First-principles data

Compound & Space group & Functional & Remark & Result \\
\hline
strontium calcium zinc phosphide (SrCaZnP$_{2}$) & Cmc2$_{1}$, No. 36 & r2SCAN & - & highest phonon frequency 349 cm-1; highest longitudinal phonon frequency at gamma 349 cm-1; mean phonon frequency 179 cm-1; Debye temperature of the mean phonon frequency 343 K; widest phonon gap 0 cm-1; zero point energy 33.2 meV/atom \\
orthorhombic SiP & - & r2SCAN+rVV10 & - & highest phonon frequency 553 cm-1; mean phonon frequency 324 cm-1; Debye temperature of the mean phonon frequency 621 K; widest phonon gap 23 cm-1; zero point energy 60.2 meV/atom; isochoric specific heat at 298 K 0.676 J/(g K) \\
NaSmTe2 & R-3m & r2SCAN+rVV10 & - & highest phonon frequency 184 cm-1; highest longitudinal phonon frequency at gamma 184 cm-1; mean phonon frequency 104 cm-1; Debye temperature of the mean phonon frequency 200 K; widest phonon gap 0 cm-1; zero point energy 19.4 meV/atom \\
lanthanum nickel phosphide (LaNiP) & P6$_{3}$/mmc, No. 194 & r2SCAN & - & highest phonon frequency 326 cm-1; mean phonon frequency 171 cm-1; Debye temperature of the mean phonon frequency 329 K; widest phonon gap 34 cm-1; zero point energy 31.9 meV/atom; isochoric specific heat at 298 K 0.306 J/(g K) \\
Ba$_{3}$MgTaNbO$_{9}$ & P3m1, No. 156 & r2SCAN & - & highest phonon frequency 810 cm-1; highest longitudinal phonon frequency at gamma 803 cm-1; mean phonon frequency 311 cm-1; Debye temperature of the mean phonon frequency 597 K; widest phonon gap 50 cm-1; zero point energy 57.8 meV/atom \\
barium strontium calcium telluride (Ba$_{3}$Sr$_{2}$CaTe$_{6}$) & C2/m, No. 12 & r2SCAN+rVV10 & - & highest phonon frequency 178 cm-1; highest longitudinal phonon frequency at gamma 178 cm-1; mean phonon frequency 93 cm-1; Debye temperature of the mean phonon frequency 179 K; widest phonon gap 0 cm-1; zero point energy 17.4 meV/atom \\
strontium gold oxide (Sr$_{5}$Au$_{2}$O$_{8}$) & I4/mmm, No. 139 & r2SCAN & - & highest phonon frequency 629 cm-1; highest longitudinal phonon frequency at gamma 619 cm-1; mean phonon frequency 268 cm-1; Debye temperature of the mean phonon frequency 515 K; widest phonon gap 38 cm-1; zero point energy 49.9 meV/atom \\
Mg2AlCr3S8 & R-3m & r2SCAN & - & highest phonon frequency 437 cm-1; highest longitudinal phonon frequency at gamma 421 cm-1; mean phonon frequency 261 cm-1; Debye temperature of the mean phonon frequency 501 K; widest phonon gap 0 cm-1; zero point energy 48.5 meV/atom \\
yttrium silver titanium oxide (YAg$_{3}$Ti$_{4}$O$_{12}$) & Im-3, No. 204 & r2SCAN & may be too low, without LO-TO splitting & highest phonon frequency 785 cm-1 \\
Rb2KScF6 & P21/c & r2SCAN & - & highest phonon frequency 542 cm-1; highest longitudinal phonon frequency at gamma 542 cm-1; mean phonon frequency 201 cm-1; Debye temperature of the mean phonon frequency 386 K; widest phonon gap 101 cm-1; zero point energy 37.4 meV/atom \\
cobalt chromium selenide (CoCrSe$_{2}$) & Pmm2, No. 25 & r2SCAN+rVV10 & may be too low, without LO-TO splitting & highest phonon frequency 294 cm-1 \\
sodium chromium oxide (NaCr$_{3}$O$_{8}$) & C2/m, No. 12 & r2SCAN+U & - & highest phonon frequency 1057 cm-1; highest longitudinal phonon frequency at gamma 1056 cm-1; mean phonon frequency 415 cm-1; Debye temperature of the mean phonon frequency 795 K; widest phonon gap 308 cm-1; zero point energy 77.1 meV/atom \\
barium zirconium oxide (BaZr$_{2}$O$_{5}$) & C2/m, No. 12 & r2SCAN & - & highest phonon frequency 812 cm-1; highest longitudinal phonon frequency at gamma 803 cm-1; mean phonon frequency 315 cm-1; Debye temperature of the mean phonon frequency 604 K; widest phonon gap 0 cm-1; zero point energy 58.5 meV/atom \\
hexagonal Eu$_{2}$O$_{3}$ & - & r2SCAN & may be too low, without LO-TO splitting & highest phonon frequency 528 cm-1 \\
gadolinium titanium oxide (Gd$_{2}$TiO$_{5}$) & P2$_{1}$/c, No. 14 & r2SCAN & - & highest phonon frequency 853 cm-1; highest longitudinal phonon frequency at gamma 841 cm-1; mean phonon frequency 335 cm-1; Debye temperature of the mean phonon frequency 642 K; widest phonon gap 115 cm-1; zero point energy 62.3 meV/atom \\
chromium tin selenide (CrSnSe$_{3}$) & P2$_{1}$/m, No. 11 & r2SCAN+rVV10 & may be too low, without LO-TO splitting & highest phonon frequency 265 cm-1 \\